1. Sr5PtAg2 (C2/c): r²SCAN formation energy relative to the convex hull 40 meV per atom, cohesive energy of the solid 2.94 eV per atom, density of states at the Fermi energy 0.55 per eV per atom, bare Sommerfeld coefficient 10.40 mJ/(mol K²), calculated density 4.85 g cm⁻³, E_form (SOC) -0.370 eV per atom
2. BaPt2AlSn (P21/m): r²SCAN formation energy relative to the convex hull 137 meV per atom, cohesive energy of the solid 4.93 eV per atom, density of states at the Fermi energy 0.63 per eV per atom, bare Sommerfeld coefficient 7.35 mJ/(mol K²), calculated density 9.76 g cm⁻³, E_form (SOC) -0.858 eV per atom
3. MnFeIrGa (F-43m): r²SCAN formation energy relative to the convex hull 55 meV per atom, cohesive energy of the solid 4.76 eV per atom, density of states at the Fermi energy 0.90 per eV per atom, bare Sommerfeld coefficient 8.44 mJ/(mol K²), calculated density 11.44 g cm⁻³, E_form (SOC) -0.296 eV per atom
4. SrNi₉Zn₄ (I4/mcm): r²SCAN formation energy relative to the convex hull 0.0 meV per atom, cohesive energy of the solid 3.71 eV per atom, density of states at the Fermi energy 0.74 per eV per atom, bare Sommerfeld coefficient 24.5 mJ/(mol K²), calculated density 7.92 g cm⁻³
5. LaFe₂Ni₃ (P6/mmm): r²SCAN formation energy relative to the convex hull 52 meV per atom, cohesive energy of the solid 4.67 eV per atom, density of states at the Fermi energy 0.42 per eV per atom, bare Sommerfeld coefficient 6.00 mJ/(mol K²), calculated density 7.94 g cm⁻³
6. Zr3Sn2 (P4/mbm): r²SCAN formation energy relative to the convex hull 65 meV per atom, cohesive energy of the solid 5.29 eV per atom, density of states at the Fermi energy 0.79 per eV per atom, bare Sommerfeld coefficient 9.35 mJ/(mol K²), calculated density 7.43 g cm⁻³, E_form (SOC) -0.577 eV per atom
7. Rb₂CuBr₃Cl (Immm): r²SCAN+rVV10 formation energy relative to the convex hull 21 meV per atom, cohesive energy of the solid 3.06 eV per atom, density of states at the Fermi energy 0.18 per eV per atom, bare Sommerfeld coefficient 3.01 mJ/(mol K²), calculated density 4.05 g cm⁻³
8. HfCoCuAl (P-3m1): r²SCAN formation energy relative to the convex hull 87 meV per atom, cohesive energy of the solid 5.02 eV per atom, density of states at the Fermi energy 0.48 per eV per atom, bare Sommerfeld coefficient 4.52 mJ/(mol K²), calculated density 9.28 g cm⁻³, E_form (SOC) -0.380 eV per atom
9. Li₃Ce₃TiS₈ (R-3m): r²SCAN formation energy relative to the convex hull 61 meV per atom, cohesive energy of the solid 4.92 eV per atom, density of states at the Fermi energy 0.39 per eV per atom, bare Sommerfeld coefficient 13.8 mJ/(mol K²), calculated density 3.66 g cm⁻³
10. hexagonal WC (P-6m2): r²SCAN formation energy relative to the convex hull 0.0 meV per atom, cohesive energy of the solid 7.97 eV per atom, density of states at the Fermi energy 0.14 per eV per atom, bare Sommerfeld coefficient 0.64 mJ/(mol K²), calculated density 15.61 g cm⁻³, E_form (SOC) -0.154 eV per atom [observed: cohesive energy 376 kcal/mol, Sommerfeld coefficient 0.79 mJ/(mol K²), density 15.8 g/cm³ (ceramic, sintered), formation enthalpy -9.67 kcal/mol (α, 298.15 K)]
11. K₂TlUTe₄ (P2/m): r²SCAN+rVV10 formation energy relative to the convex hull 49 meV per atom, cohesive energy of the solid 3.47 eV per atom, density of states at the Fermi energy 0.49 per eV per atom, bare Sommerfeld coefficient 9.28 mJ/(mol K²), calculated density 5.81 g cm⁻³, E_form (SOC) -0.940 eV per atom
12. Hf3C2N (P-3m1): r²SCAN formation energy relative to the convex hull 7 meV per atom, cohesive energy of the solid 7.94 eV per atom, density of states at the Fermi energy 0.15 per eV per atom, bare Sommerfeld coefficient 2.10 mJ/(mol K²), calculated density 12.99 g cm⁻³, E_form (SOC) -1.418 eV per atom
13. Pt₅Cu₂Al (Pbam): r²SCAN formation energy relative to the convex hull 22 meV per atom, cohesive energy of the solid 5.41 eV per atom, density of states at the Fermi energy 0.55 per eV per atom, bare Sommerfeld coefficient 10.32 mJ/(mol K²), calculated density 16.59 g cm⁻³, E_form (SOC) -0.414 eV per atom
14. Hf₂IrAl₃ (P6₃/mmc): r²SCAN formation energy relative to the convex hull 0.0 meV per atom, cohesive energy of the solid 5.89 eV per atom, density of states at the Fermi energy 0.54 per eV per atom, bare Sommerfeld coefficient 7.68 mJ/(mol K²), calculated density 10.5 g cm⁻³, E_form (SOC) -0.793 eV per atom
15. La₃RhAl₃Ge₂ (P-62m): r²SCAN formation energy relative to the convex hull 55 meV per atom, cohesive energy of the solid 4.82 eV per atom, density of states at the Fermi energy 0.30 per eV per atom, bare Sommerfeld coefficient 6.39 mJ/(mol K²), calculated density 6.10 g cm⁻³
16. Zr₂TiZn₃ (P4/mmm): r²SCAN formation energy relative to the convex hull 17 meV per atom, cohesive energy of the solid 3.70 eV per atom, density of states at the Fermi energy 0.20 per eV per atom, bare Sommerfeld coefficient 2.88 mJ/(mol K²), calculated density 6.83 g cm⁻³
17. La₄Cu₂N (I4/mmm): r²SCAN formation energy relative to the convex hull 68 meV per atom, cohesive energy of the solid 4.52 eV per atom, density of states at the Fermi energy 0.91 per eV per atom, bare Sommerfeld coefficient 14.98 mJ/(mol K²), calculated density 6.31 g cm⁻³
18. Nb₄CoGa (P4/mcc): r²SCAN formation energy relative to the convex hull 32 meV per atom, cohesive energy of the solid 5.75 eV per atom, density of states at the Fermi energy 0.85 per eV per atom, bare Sommerfeld coefficient 12.06 mJ/(mol K²), calculated density 8.48 g cm⁻³
19. Mg4CuIn3 (P4/mmm): r²SCAN formation energy relative to the convex hull 27 meV per atom, cohesive energy of the solid 2.35 eV per atom, density of states at the Fermi energy 0.35 per eV per atom, bare Sommerfeld coefficient 6.72 mJ/(mol K²), calculated density 5.04 g cm⁻³
20. CsHg2 (Imma): r²SCAN formation energy relative to the convex hull 0.0 meV per atom, cohesive energy of the solid 0.83 eV per atom, density of states at the Fermi energy 0.65 per eV per atom, bare Sommerfeld coefficient 4.59 mJ/(mol K²), calculated density 7.71 g cm⁻³, E_form (SOC) -0.294 eV per atom
21. SrIrGa4 (Pmma): r²SCAN formation energy relative to the convex hull 37 meV per atom, cohesive energy of the solid 3.91 eV per atom, density of states at the Fermi energy 0.26 per eV per atom, bare Sommerfeld coefficient 3.66 mJ/(mol K²), calculated density 7.93 g cm⁻³, E_form (SOC) -0.529 eV per atom
22. PaCoAu (Cmcm): r²SCAN formation energy relative to the convex hull 32 meV per atom, cohesive energy of the solid 5.22 eV per atom, density of states at the Fermi energy 0.72 per eV per atom, bare Sommerfeld coefficient 5.07 mJ/(mol K²), calculated density 14.84 g cm⁻³, E_form (SOC) -0.419 eV per atom
23. BaAu₂Si (I-42d): r²SCAN formation energy relative to the convex hull 86 meV per atom, cohesive energy of the solid 3.95 eV per atom, density of states at the Fermi energy 0.08 per eV per atom, bare Sommerfeld coefficient 0.80 mJ/(mol K²), calculated density 7.96 g cm⁻³, E_form (SOC) -0.578 eV per atom
24. PdGeSb (P2₁/c): r²SCAN formation energy relative to the convex hull 34 meV per atom, cohesive energy of the solid 3.79 eV per atom, density of states at the Fermi energy 0.12 per eV per atom, bare Sommerfeld coefficient 0.87 mJ/(mol K²), calculated density 8.13 g cm⁻³, E_form (SOC) -0.275 eV per atom